First-principles data

compound & space group & functional & total magnetic moment [μB per formula unit] \\
\hline
Ca6Ge8SbO24 & C2 & r2SCAN & 0.00 \\